{"formula": "CaBi₂S₄", "sg": "R-3m", "case": "freestanding sheet, 2 layers thick", "xc": "r2SCAN", "computed smallest direct gap [eV]": 1.709}